Computed values

Compound & Space group & Functional & Result \\
\hline
Mg$_{11}$Mn$_7$Fe$_2$GaRhSnGe$_7$O$_{40}$ & R3m & r2SCAN+U & unit cell volume (hexagonal axes) 2234 Å³; number of formula units Z 3 \\
CaHg2 & P6/mmm & LDA & unit cell volume 70.02 Å³; number of atoms in the cell 3 \\
BaAgZn$_2$ & R-3m & MACE-MPA-0 (machine-learned potential) & unit cell volume (hexagonal axes) 319.9 Å³; number of formula units Z 3 \\
MgCu$_5$O$_6$ & P3m1 & PBE & unit cell volume 140.9 Å³; number of formula units Z 1 \\
Ca$_6$HgSI$_6$Br$_6$ & R-3 & r2SCAN & unit cell volume (hexagonal axes, 60 atoms) 2104 Å³; volume per atom 35.06 Å³ \\
L12 NbRu$_3$ & Pm-3m & MACE-MPA-0 (machine-learned potential) & unit cell volume (Z = 1) 60.28 Å³ \\
ScAsTe & Pnma & r2SCAN & unit cell volume (12 atoms) 270.0 Å³ \\
Mg$_4$Ag & I4/mmm & r2SCAN & unit cell volume 206.2 Å³; number of atoms in the cell 10 \\
MgCdPb$_2$O$_4$ & I4mm & r2SCAN+rVV10 & unit cell volume (48 atoms) 840.9 Å³ \\
Cu$_3$SbSe$_4$ & Pc & PET-OMat-S (machine-learned potential) & unit cell volume 373.6 Å³; number of formula units Z 2; volume per atom 23.35 Å³ \\
TiAu$_4$ & I4/m & HSE06 & unit cell volume 168.9 Å³; number of formula units Z 2 \\
Na$_4$Ag$_2$FeCl$_8$ & I4/mmm & r2SCAN+rVV10 & unit cell volume 665.4 Å³; number of formula units Z 2; volume per atom 22.18 Å³ \\